Calculated properties

| crystal | space group | functional | cell volume (8 atoms) [Å³] |
|---|---|---|---|
| KNa2TlBrCl3 | Pm, #6 | HSE03 | 230.4 |